First-principles data

Crystal & Space group & Method & Result \\
\hline
Rb3RhO4 & I4/mmm & GGA-PBEsol & volume of the conventional unit cell (Z = 2) 307.5 Å³ \\
half-Heusler SnPdTi & - & r²SCAN & volume of the conventional unit cell (Z = 4) 234.8 Å³ \\
orthorhombic In$_2$BN$_2$As & Imm2 & PET-MAD-S 1.6 (machine-learned potential) & volume of the conventional unit cell (12 atoms) 177.7 Å³ \\
monoclinic rubidium potassium oxide (Rb$_3$KO$_2$) & C2/m & r²SCAN & volume of the conventional unit cell (24 atoms) 591.8 Å³ \\
tetragonal lithium copper silver antimonide (Li$_4$CuAgSb$_2$) & P$\bar{4}$m2 & r2SCAN+rVV10 & volume of the conventional unit cell (8 atoms) 133.0 Å³ \\
orthorhombic iron cobalt silicide (FeCo$_2$Si$_6$) & Immm & r²SCAN & volume of the conventional unit cell (Z = 2) 227.0 Å³ \\
double perovskite OsScBa$_2$O$_6$ & - & r²SCAN & volume of the conventional unit cell (40 atoms) 542.8 Å³ \\
BiI2Cl & C2/m & r2SCAN+D4 & volume of the conventional unit cell 643.5 Å³; number of atoms in the cell 16 \\
TcBe3 & P4/mmm & r²SCAN & volume of the conventional unit cell 38.24 Å³; number of atoms in the cell 4; volume per atom 9.560 Å³ \\
monoclinic W$_2$Nb$_4$Ge$_3$C$_3$ & C2/c & r²SCAN & volume of the conventional unit cell (Z = 4) 669.6 Å³; volume per atom 13.95 Å³ \\
cubic CaLa$_7$ intermetallic & Fm$\bar{3}$m & r²SCAN & volume of the conventional unit cell (32 atoms) 1200 Å³ \\
monoclinic BiB$_2$Se$_6$ & P2$_1$/c & r2SCAN+rVV10 & volume of the conventional unit cell (72 atoms) 1639 Å³ \\